Computed values

Q: What does PBEsol give for trigonal NiAg₂In in P3m1?
A: The cell volume V is 65.75 Å³ and the number of atoms in the cell is 4.

Task: estimate the PBE result for TaCo3B2 in P6/mmm.
Answer: cell volume V 59.28 Å³ and number of atoms in the cell 6

Task: estimate the SevenNet-l3i5+D3(BJ) (machine-learned potential) result for Sc4HfTiO10 in Amm2.
Answer: cell volume V (32 atoms) 417.2 Å³ and volume per atom 13.04 Å³

Task: estimate the r2SCAN result for monoclinic potassium iron disulfide in C2/c.
Answer: cell volume V (Z = 4) 400.2 Å³